CoInSn4 (P4/mmm), on the lattice of CoAuSn4 by PBEsol+DMFT => γ 8.124 mJ/(mol K²)
tetragonal zirconium chromium boride (ZrCrB) (P4/nmm) by PBEsol+DMFT => γ 4.887 mJ/(mol K²)
cubic YNi<sub>4</sub>In intermetallic (F-43m) by DFT-r2SCAN => convex hull distance ΔE<sub>hull</sub> 0.0 meV/atom, atomization energy per atom 4.55 eV atom⁻¹, density of states at the Fermi energy 0.68 per eV per atom, band value of the electronic specific heat coefficient 9.66 mJ/(mol K²), mass per unit volume 8.53 g cm⁻³
cubic zirconium cobalt boride (Zr<sub>2</sub>Co<sub>6</sub>B) (Fm-3m) by PBEsol+DMFT => γ 35.028 mJ/(mol K²)
rhombohedral Pt<sub>2</sub>NiAl<sub>4</sub> intermetallic (R-3m) by PBEsol+DMFT => γ 7.371 mJ/(mol K²)
La2CdSi2 (P4/mbm) by DFT-r2SCAN => convex hull distance ΔE<sub>hull</sub> 0.0 meV/atom, atomization energy per atom 4.36 eV atom⁻¹, density of states at the Fermi energy 0.42 per eV per atom, band value of the electronic specific heat coefficient 4.90 mJ/(mol K²), mass per unit volume 5.85 g cm⁻³
LaSbO4 (C2/c) by DFT-r2SCAN => isochoric molar heat capacity at 50 K 18.6 J/(mol K), isochoric molar heat capacity at 100 K 49.2 J/(mol K), isochoric molar heat capacity at 200 K 93.0 J/(mol K), isochoric molar heat capacity at 298 K 115.8 J/(mol K), isochoric molar heat capacity at 600 K 139.2 J/(mol K), isochoric molar heat capacity at 1000 K 145.8 J/(mol K)
orthorhombic CaNi<sub>5</sub>In<sub>7</sub> intermetallic (Imm2) by DFT-r2SCAN => convex hull distance ΔE<sub>hull</sub> 109 meV/atom, atomization energy per atom 3.44 eV atom⁻¹, density of states at the Fermi energy 0.59 per eV per atom, band value of the electronic specific heat coefficient 18.1 mJ/(mol K²), mass per unit volume 8.25 g cm⁻³